Calculated properties

Calculations on Zn4Ge4TeSe3 (P3m1) with r²SCAN (remark: doubtful: the cell and its end members may not have kept one structure) yield an energy of mixing from ZnGeTe and ZnGeSe in the P3m1 structure of 8.309 meV/atom.